Computed values

Formula & Symmetry & System & measured & Theory & Remark & Result \\
\hline
a-Ge$_{30}$S$_{50}$Se$_{20}$ & - & - & - & r2SCAN+rVV10 & a learned potential made the glass; its conductivities tend to be high & Cahill-Pohl minimum thermal conductivity at 300 K 0.31 W/(m K); high-temperature minimum thermal conductivity (Cahill model) 0.31 W/(m K); longitudinal sound velocity 2.50 km s⁻¹; transverse sound velocity 1.37 km s⁻¹ \\
Ir2PtAl3 & Cmmm & - & - & r2SCAN+rVV10 & doubtful: the average over energy may be far from the value at the Fermi level itself, and can even change the other way & electronic density of states near the Fermi level (within about 0.2 eV) 0.181 states/eV per atom \\
InHg$_{2}$CuS$_{4}$ & Pmn2$_{1}$, orthorhombic & neutral sulfur-site vacancy (V$_{S}$), site 2a at 0 0.16 0.65, S-rich & - & DFT-r2SCAN & - & defect formation energy 1.6 eV \\
TiOCl & Pmmn, orthorhombic & - & - & optB86b-vdW & - & rigidity modulus μ of the isotropic aggregate 31.5 GPa; effective isotropic Young modulus Y 75.2 GPa; isotropic Poisson's ratio 0.194; elastic modulus C$_{11}$ 150 GPa; elastic modulus C$_{12}$ 4.3 GPa; elastic modulus C$_{13}$ 16.5 GPa \\
Sc2Tc2O7 & Fd-3m & - & - & DFT-r2SCAN & - & density ρ 5.44 g cm⁻³; decomposition energy (negative if stable) 66 meV atom⁻¹; E$_{coh}$ per atom 6.28 eV per atom \\
perovskite MgKF$_{3}$ & - & - & - & vdW-DF-cx & the highest polar mode's & ν$_{TO}$(Γ) 454 cm⁻¹ \\
Fe & R$\bar{3}$m, rhombohedral & - & Fe (bcc α): saturation moment per atom 2.2 μB & DFT-r2SCAN & - & magnetic moment per atom 2.8 Bohr magnetons per atom \\
GaAl2As2Sb & Imm2 & - & - & DFT-HSE06 & - & calculated band gap 1.7 eV \\
Sc$_{5}$NCl$_{8}$ & C2/m, monoclinic & - & - & DFT-r2SCAN & - & density of electronic states at ε$_{F}$ 0.28 per eV per atom \\
FeZnGe$_{2}$O$_{6}$ & C2/c, monoclinic & - & - & r2SCAN+U & - & electron effective mass at 4° from the normal to the ab plane 0.30 m_e; effective electron mass at 4° to the a direction 0.35 m_e; conduction-band effective mass along b 0.36 m_e \\
LaBO3 & P-1 & - & - & DFT-r2SCAN & - & O 2p PDOS per atom integrated over occupied states 4.8; occupied O 2p band centre relative to the VBM -2.25 eV \\
IrCeRa$_{2}$O$_{6}$ & Fm$\bar{3}$m, cubic & - & - & DFT-r2SCAN & - & wavelength of the reflectance dip 450 nm; reflectivity at the dip 12 % \\
UTi & P6/mmm & (10-12) surface & - & DFT-r2SCAN & - & surface energy 2.0 J m⁻² \\
GeSi$_{10}$C & P3m1, trigonal & -3% biaxial strain in the (0001) plane & - & SOGGA & - & lowest q = 0 optical phonon frequency ν$_{opt}$ (minus sign if imaginary) 59.33 cm⁻¹ \\
RbLi2(OH)3 & P21/m & - & - & r2SCAN + SOC & - & spin splitting of the valence band 0.00 meV; spin-splitting parameter α of the valence band 0.00 eV Å; spin splitting Δ$_{CB}$ 0.00 meV; linear spin-splitting coefficient of the conduction band 0.00 eV Å \\
CaTiS$_{3}$O$_{12}$ & R3c, rhombohedral & holes & - & r2SCAN + SOC & The holes are so heavy that they may hop rather than move in bands, which the calculation assumes & S (600 K, doping 1e+18 cm⁻³) 800 μV K⁻¹; S (600 K, doping 1e+19 cm⁻³) 601 μV K⁻¹; S (600 K, doping 1e+20 cm⁻³) 403 μV K⁻¹; S (600 K, doping 1e+21 cm⁻³) 200 μV K⁻¹ \\
Fr2MnCl4 & I4/mmm & - & - & r2SCAN+U+rVV10 shifted to the HSE06 gap & - & direct optical absorption onset E$_{onset}$ at 1 μm⁻¹ 5.59 eV; calculated energy difference ΔE (absorption onset minus band gap) 0.42 eV; direct optical absorption onset E$_{onset}$ at 10 μm⁻¹ 6.12 eV; direct contribution to the absorption coefficient at 589 nm 0.00 per μm; ideal solar cell efficiency for a 0.5 μm thick absorber with direct absorption only 0.0 % \\
RhYBC & P4/nmm, tetragonal & neutral rhodium-site vacancy (V$_{Rh}$), 32-atom cell & - & rMS-RPBEl & - & electronic density of states near the Fermi level (within about 0.4 eV) 0.358 states/eV per atom \\
Hf3VN & Pm-3m & on the lattice of Hf3TaN & - & DFT-HSE06 & - & calculated band gap 0.0 eV \\
GeBi$_{2}$S$_{2}$Te$_{2}$ & Pmm2, orthorhombic & - & - & optB88-vdW & - & volume per atom 32 A^3/atom \\
PtMn$_{2}$Ge & P4/mmm, tetragonal & -3.6% uniaxial strain along [100], other dimensions held & - & DFT-r2SCAN & - & lowest q = 0 optical phonon frequency ν$_{opt}$ (minus sign if imaginary) 111.4 cm⁻¹ \\
AgCuZrMg & F$\bar{4}$3m, cubic & - & - & DFT-r2SCAN & - & reflectance (λ = 450 nm) 44 %; reflectance (λ = 550 nm) 51 %; reflectance (λ = 633 nm) 46 %; reflectance (λ = 650 nm) 46 % \\
MgCd4S5 & R3m & -3.6% biaxial strain in the (11-20) plane, other dimensions held & - & PET-MAD-S 1.6 (machine-learned potential) & - & total energy per atom referenced to zero strain 28.26 meV atom⁻¹; mean in-plane stress (negative in compression) -5.381 GPa \\
Bi$_{2}$RhCa$_{8}$ & C2/m, monoclinic & - & - & DFT-r2SCAN & - & average Ca Bader charge 1.11 e; average Rh Bader charge -4.09 e; average Bi Bader charge -2.38 e \\